trigonal Ce3SbTe2 in P-3m1 / r²SCAN+rVV10 (remark: the magnetic order is undecided) / maximum atomic magnetic moment μ_max 1.15 Bohr magnetons / μ0M 0.06 T / absolute spin polarisation at the Fermi level 7 % / lowest energy among non-FM spin configurations, referenced to FM -2 meV per magnetic atom
BaY2Se4 in Pnma, at 300 K / r²SCAN+rVV10 / lattice thermal conductivity 2.6 W m-1 K-1 / isotopically pure lattice thermal conductivity 2.7 W m-1 K-1 / lattice thermal conductivity of a polycrystal with 100 nm grains 2.0 W m-1 K-1 / lattice component of thermal diffusivity 1.9 mm²/s / isochoric volumetric heat capacity 1.39 MJ/(m³ K) / heat-capacity-weighted anharmonic phonon linewidth as a percentage of frequency 1.1
chalcopyrite BeSiAs2 / r2SCAN meta-GGA / density 4.091 g cm⁻³ / average nearest-neighbour interatomic distance 2.285 Å / cell parameter a 5.338 Å / c-axis length 10.65 Å / mean distance d_avg of the 4 nearest atoms from the As site 2.311 Å
monoclinic Zn2NiV3O8 in C2 / r²SCAN+U shifted to the HSE06 gap / computed absorption threshold measured from the band-gap energy 0.15 eV / lowest photon energy with direct absorption coefficient α_dir ≥ 10 μm⁻¹ 2.09 eV / ideal solar cell efficiency for a 0.5 μm thick absorber with direct absorption only 19.9 %
Co3CuN in Pm-3m / r2SCAN meta-GGA / total magnetic moment per atom 0.99 Bohr magnetons per atom
tetragonal ZrRu4Si3 in P4/mmm, fixed ZrRu4Al3 cell / HSE06 hybrid DFT / computed bandgap energy 0.00 eV
tetragonal TbRu2P2 in I4/mmm / r2SCAN meta-GGA / average volume of terbium atoms by Bader partitioning 15.6 Å³ / average volume of ruthenium atoms by Bader partitioning 15.9 Å³ / average volume of phosphorus atoms by Bader partitioning 15.2 Å³
SiGe(001) contacted by HfGa3 / r2SCAN meta-GGA / interfacial energy per unit area (γ_int) 1.04 J/m^2